crystal; symmetry; theory; result; measured
Sc2TiB6; P6/mmm; r2SCAN; "lowest optical phonon at the zone centre (negative if imaginary) 291.8 cm⁻¹; mean linear thermal expansion coefficient at 300 K 5.508 10⁻⁶/K; mean Grüneisen parameter at 300 K 1.286; heat capacity at constant pressure at 300 K 142.29 J/(mol K); entropy at 298.15 K 94.32 J/(mol K)"; -
Al2B4N3P3; C222; PET-OMAD-S (machine-learned potential); "lowest optical phonon at the zone centre (negative if imaginary) 173.4 cm⁻¹; mean linear thermal expansion coefficient at 300 K 4.995 10⁻⁶/K; mean Grüneisen parameter at 300 K 1.048; heat capacity at constant pressure at 300 K 183.2 J/(mol K); entropy at 298.15 K 128.5 J/(mol K)"; -
cubic MgY3C; Pm-3m; PET-OMAD-S (machine-learned potential); "lowest optical phonon at the zone centre (negative if imaginary) 104.2 cm⁻¹; mean linear thermal expansion coefficient at 300 K 9.343 10⁻⁶/K; mean Grüneisen parameter at 300 K 1.162; heat capacity at constant pressure at 300 K 116.65 J/(mol K); entropy at 298.15 K 164.35 J/(mol K)"; -
SiSn3O8; C2/m; PBEsol; "lowest optical phonon at the zone centre (negative if imaginary) 116.3 cm⁻¹; mean linear thermal expansion coefficient at 300 K 4.574 10⁻⁶/K; mean Grüneisen parameter at 300 K 1.014; heat capacity at constant pressure at 300 K 216.0 J/(mol K); entropy at 298.15 K 192.5 J/(mol K)"; -
monoclinic Ca2V2O7; C2/m; PBEsol; "lowest optical phonon at the zone centre (negative if imaginary) 118.5 cm⁻¹; mean electronic relative permittivity 3.779; mean linear thermal expansion coefficient at 300 K 3.359 10⁻⁶/K; mean Grüneisen parameter at 300 K 0.356; heat capacity at constant pressure at 300 K 206.4 J/(mol K); entropy at 298.15 K 227.4 J/(mol K)"; Ca2V2O7 (P-1): heat capacity = 213.9 J/(mol K) (298 K), standard entropy = 220.5 J/(mol K) (298 K)
cadmium thiogallate (CdGa2S4); -; PET-OMAD-S (machine-learned potential); "lowest optical phonon at the zone centre (negative if imaginary) 81.34 cm⁻¹; mean linear thermal expansion coefficient at 300 K 7.330 10⁻⁶/K; mean Grüneisen parameter at 300 K 0.527; heat capacity at constant pressure at 300 K 158.06 J/(mol K); entropy at 298.15 K 215.11 J/(mol K)"; heat capacity = 162 J/(mol K) (300 K), standard entropy = 226.1 J/(mol K) (298 K, heat capacity integration)
tetragonal CaLaS2; P4/mmm; PBEsol; "lowest optical phonon at the zone centre (negative if imaginary) 110.2 cm⁻¹; mean linear thermal expansion coefficient at 300 K 11.21 10⁻⁶/K; thermal expansion coefficient across the c axis at 300 K 11.33 10⁻⁶/K; thermal expansion coefficient along the c axis at 300 K 10.97 10⁻⁶/K; mean Grüneisen parameter at 300 K 1.558; heat capacity at constant pressure at 300 K 95.08 J/(mol K)"; -
trigonal Pb2SrS3; P-3m1; PET-OMAD-S (machine-learned potential); "lowest optical phonon at the zone centre (negative if imaginary) 42.13 cm⁻¹; mean linear thermal expansion coefficient at 300 K 19.18 10⁻⁶/K; thermal expansion coefficient across the c axis at 300 K 19.65 10⁻⁶/K; thermal expansion coefficient along the c axis at 300 K 18.22 10⁻⁶/K; mean Grüneisen parameter at 300 K 1.992; heat capacity at constant pressure at 300 K 149.28 J/(mol K)"; -